Simulation summary

gallium arsenide (GaAs), Ga–vacancy defect pair ($\mathrm{Ga_{As}}$–$\mathrm{V_{As}}$)
functional: HSE06
remark: Ga_As–v_As can rearrange into a lower defect
net spin moment (charge +2): 1 μB
net spin moment (charge +1): 0 μB
net spin moment (charge 0): 1 μB
net spin moment (charge -1): 0 μB

Ca3Au2As [P-3m1]
functional: r2SCAN
unscreened plasma energy of free electrons: 3.81 eV
least unscreened plasma energy over polarisations: 3.63 eV
lowest plasmon: 11.47 eV
sunlight absorbed by an opaque piece: 47 %
daylight through a 10 nm film: 26 %
width of hyperbolic range: 0.00 eV